First-principles data

| Formula | Symmetry | Functional | Result |
|---|---|---|---|
| C8H12FeKN8 | C2/c | r2SCAN+rVV10 | per-atom electron population of the occupied N(2p) states 3.7; occupied N 2p band centre relative to the VBM -3.81 eV; per-atom electron population of the occupied H(1s) states 0.5; occupied H 1s band centre relative to the VBM -5.95 eV |
| CeRu4B4 | I4_1/acd | DFT-r2SCAN | per-atom electron population of the occupied B(2p) states 2.3; occupied B 2p band center relative to the Fermi level -4.17 eV |
| SrLaCuSeS2 | Cmcm | r2SCAN+rVV10 | per-atom electron population of the occupied La(5d) states 1.9; per-atom electron population of the occupied La(4f) states 0.2; occupied La 4f band centre relative to the VBM -1.48 eV; per-atom electron population of the occupied Cu(3d) states 9.7; occupied Cu 3d band centre relative to the VBM -1.67 eV; per-atom electron population of the occupied Se(4p) states 5.0 |
| KLiSe | P4/nmm | DFT-r2SCAN | per-atom electron population of the occupied K(3p) states 6.0; occupied K 3p band centre relative to the VBM -13.46 eV; per-atom electron population of the occupied Se(4p) states 5.4; occupied Se 4p band centre relative to the VBM -0.98 eV |